DFT results

Compound, Symmetry, System, Theory, Result
(0001)-oriented delafossite LuAgO2 surface, -, "top layer a half layer of Ag, then O", r2SCAN, vertical relaxation of surface silver (negative towards the centre of the slab) -0.69 angstrom
(001)-oriented C32H24N2O8Rh2 surface, "C2/m, no. 12", "top layer H, then C, 2 H, 2 C, 2 C, 2 H, C, H, C, C, 2 H and C2O2", r2SCAN+rVV10, vertical relaxation of surface hydrogen (negative towards the centre of the slab) 0.29 angstrom
(110)-oriented Cr3Ga surface, "Pm-3n, no. 223", "top layer a half layer of Ga, then 2 Cr", r2SCAN, vertical relaxation of surface gallium (negative towards the centre of the slab) -0.10 angstrom
(001)-oriented HfCuSi surface, "Pnma, no. 62", "top layer Cu, then Si", r2SCAN, vertical relaxation of surface copper (negative towards the centre of the slab) -0.08 angstrom
(103)-oriented TbZrSb surface, "I4/mmm, no. 139", "top layer a half layer of Zr, then Sb", r2SCAN+rVV10, vertical relaxation of surface zirconium (negative towards the centre of the slab) -0.24 angstrom
(100)-oriented Se2S surface, "C2, no. 5", "top layer Se, then S", r2SCAN+rVV10, vertical relaxation of surface selenium (negative towards the centre of the slab) 0.01 angstrom
(010)-oriented AgSbSO2F6 surface, "P2_1/c, no. 14", "top layer O (out of SO), then F, F, O, S (out of SO) and 2 F", r2SCAN, vertical relaxation of surface oxygen (negative towards the centre of the slab) 0.32 angstrom
(110)-oriented BaNi2Si2 surface, "Cmcm, no. 63", "top layer 2 Si, then BaNi2", r2SCAN, vertical relaxation of surface silicon (negative towards the centre of the slab) -0.01 angstrom